Computed values

## cubic V<sub>4</sub>CuS<sub>8</sub> (#216)
r²SCAN results
ΔH<sub>f</sub>: -1.02 eV/atom

## trigonal SnTiS<sub>2</sub>Se<sub>2</sub> (#164), with the lattice vectors of TiPtS<sub>2</sub>Se<sub>2</sub>
r2SCAN+D3(BJ) results
⟨d<sub>NN</sub>⟩: 2.514 Å
⟨d⟩ from the Sn site to its 6 NNs: 2.579 Å

## rhombohedral Cd<sub>5</sub>S<sub>2</sub>Se<sub>3</sub> (#160), (0001) in-plane biaxial strain of -0.5%
GGA-PBEsol results
minimum optical phonon frequency ω<sub>min</sub> at the Γ point (imaginary modes negative): 24.55 cm-1

## orthorhombic Co<sub>2</sub>CuNaF<sub>8</sub> (#65)
r2SCAN+U results
site-resolved magnetic moment (Cu): -1.04 Bohr magnetons
site-resolved magnetic moment (Co): 2.68 Bohr magnetons

## tetragonal Al<sub>2</sub>InSc<sub>3</sub> (#123)
r²SCAN results
ρλ along the worst axis: 58.7 ×10⁻¹⁶ Ω m²

## Sc2O2S (P-3m1)
HSE06+BSE results
binding energy of the first direct exciton: 0.353 eV
lowest dipole-allowed exciton energy: 3.775 eV
refractive index at 589 nm including excitonic effects: 2.530

## orthorhombic NiNbB<sub>2</sub> (#62)
r2SCAN with spin–orbit coupling results
remark: The undoped crystal's own electrons and holes change the coefficient by 10 μV/K or more up to 10²¹ per cm³ at 300 K, up to 10²¹ at 600 K and up to 10²¹ at 900 K, and the second set's often at heavier doping and lower temperature too. Those values, of which some even have their sign reversed, hang on the overlap, and on giving electrons and holes the same relaxation time. r2SCAN can close a real gap
undoped electrical conductivity over relaxation time along the a axis at 300 K: 270 ×10¹⁸ per Ω m s
undoped electrical conductivity over relaxation time along the a axis at 600 K: 270 ×10¹⁸ per Ω m s
undoped electrical conductivity over relaxation time along the a axis at 900 K: 270 ×10¹⁸ per Ω m s
intrinsic b-axis conductivity per unit relaxation time (σ<sub>b</sub>/τ) at T = 300 K: 170 ×10¹⁸ per Ω m s
intrinsic b-axis conductivity per unit relaxation time (σ<sub>b</sub>/τ) at T = 600 K: 180 ×10¹⁸ per Ω m s
intrinsic b-axis conductivity per unit relaxation time (σ<sub>b</sub>/τ) at T = 900 K: 180 ×10¹⁸ per Ω m s

## Y2Ag3Au2 (Cmmm)
r²SCAN results
width of the photon-energy range with hyperbolic dispersion: 0.00 eV
⟨ε<sub>2</sub>^inter⟩ (800–2500 nm): 29

## beta-Si<sub>3</sub>N<sub>4</sub>, Hf atom occupying a Si lattice site next to a Hf atom occupying a Si lattice site
HSE results
remark: shallow levels aren't counted
highest stable charge state: 0 e

## monoclinic Mg<sub>2</sub>I<sub>3</sub>Br (#12)
r2SCAN+rVV10 results
I 5p electron count per atom (filled states): 5.6
iodine 5p band centre (filled states only, valence band top at zero): -1.54 eV
Br 4p electron count per atom (filled states): 5.7
bromine 4p band centre (filled states only, valence band top at zero): -2.40 eV

## tetragonal Ga<sub>4</sub>InPt<sub>3</sub>Ca<sub>2</sub> (#115), neutral Ca-on-Ga antisite (site 2 of 3), vs. pure elements, 30 atoms/cell
r²SCAN results
formation energy E<sub>f</sub>: 0.75 eV

## Cu<sub>2</sub>Si<sub>0.75</sub>Ge<sub>0.25</sub>Se<sub>3</sub> (#9), randomly substituted solid solution
r²SCAN results
alloy mixing energy E<sub>mix</sub>: 0.3 meV atom⁻¹
enthalpic interaction parameter: 0.010 eV per shared site
crystal density: 5.34 g/cm^3
volume in excess of the Vegard's law prediction: 0.0 %

## orthorhombic Al<sub>7</sub>Cu<sub>5</sub>Ca (110) (#44), terminated by Al over Al and Cu<sub>3</sub>Al
r²SCAN results
WF: 4.23 eV

## tetragonal Ni<sub>2</sub>SrSi<sub>2</sub>N (#139), uniaxial [100] strain of +2%
GGA-PBEsol results
minimum optical phonon frequency ω<sub>min</sub> at the Γ point (imaginary modes negative): 131.4 cm-1

## monoclinic Zn<sub>4</sub>CuAg (#12), (100) in-plane biaxial strain of -3%
r²SCAN results
remark: doubtful
strain energy: 8.784 meV atom⁻¹

## antiferroelectric ZrPbO<sub>3</sub>, negative charge carriers (e⁻)
HSE06 with spin–orbit coupling results
thermopower at 300 K for a doping level of 1e+18 cm⁻³: -384 uV/K
thermopower at 300 K for a doping level of 1e+19 cm⁻³: -196 uV/K
thermopower at 300 K for a doping level of 1e+20 cm⁻³: -64 uV/K
thermopower at 300 K for a doping level of 1e+21 cm⁻³: -19 uV/K

## orthorhombic PtIrNbTa (#47)
r²SCAN results
modulus of rigidity (G): 124 GPa
elastic modulus: 323 GPa
negative ratio of transverse to axial strain: 0.30
crystal density: 17.2 g/cm^3
inverse volume compressibility: 273 GPa
universal anisotropy index A^U: 1.1

## orthorhombic CrPSe<sub>3</sub> (#62)
r2SCAN+rVV10 results
mean atomic spin moment of chromium including its induced spin density: 3 Bohr magnetons

## AgV3O8 (P21/m)
HSE results
computed E<sub>gap</sub>: 2.07 eV

## orthorhombic PtCa<sub>2</sub>O<sub>4</sub> (#65), temp. 600 K
r²SCAN results
percentage ratio of third-order to harmonic forces under classical thermal sampling: 23
percentage of the inverse lifetime of heat-carrying phonons due to four-phonon collisions: 10
wave-like tunneling share of κ<sub>L</sub> in percent: 3

## orthorhombic Ti<sub>2</sub>CdO<sub>5</sub> (#63)
r²SCAN results
ΔH<sub>f</sub>: -2.74 eV/atom

## cubic Au (110) contact to cubic Y<sub>2</sub>Ti<sub>2</sub>O<sub>7</sub> (110)
r2SCAN+rVV10 with HSE06 band edges results
remark: this method failed a lab check: a barrier's change between two metals on one substrate
barrier height Φ<sub>Bn</sub>: 1.47 eV
barrier height Φ<sub>Bp</sub>: 3.03 eV

## 4H-SiC, N interstitial defect next to a C-on-Si antisite
HSE results
remark: C_Si–N_i(+1) can rearrange into a lower defect; the host may rearrange around C_Si–N_i(+1); C_Si–N_i can rearrange into a lower defect; N_i can rearrange into a lower defect
complex binding energy (isolated defects minus complex) for C<sub>Si</sub><sup>×</sup> + N<sub>i</sub><sup>•</sup> ⇌ (C<sub>Si</sub>–N<sub>i</sub>)<sup>•</sup>: 2.40 eV

## monoclinic NbNiAg<sub>3</sub>O<sub>5</sub> (#12)
r2SCAN+U results
remark: the magnetic order is undecided
magnetic moment: 0.00 μB per atom